Simulation summary

At the RPBE level, the (211) surface plane of MnFe6Si (manganese iron silicide) (Pm-3) shows an adsorption energy of whole N2 in RPBE of -0.23 eV.